HSE gives a configurationally random alloy of Bi2Te1.867Se1.133 in R-3m, no. 166 a gaps to the conduction edge at other points (zone-boundary point k = (0, 0, 1.5)) of 1.03 eV.
HSE predicts that a configurationally random alloy of GaxIn1−xSb (x = 0.889) in F-43m, no. 216 has a gaps to the conduction edge at other points (L) of 1.02 eV.